DFT results

formula, space group, theory, result
Al1 Ga1 Pb1 S4, No. 125, vdW-DF3-opt1, unit cell volume (Z = 2) 319.3 Å³
ScGaO3, R32, DFT-LDA, volume of the conventional unit cell (hexagonal axes) 313.3 Å³; number of atoms in the cell 30; volume per atom 10.44 Å³
Mn1 Rh1 Sn1 Ti1, No. 216, mBEEF, volume of the conventional unit cell 232.3 Å³; number of formula units Z 4; volume per atom 14.52 Å³
Al2 N1 P1, No. 160, PBE+D3(BJ), unit cell volume (hexagonal axes) 178.2 Å³; number of atoms in the cell 12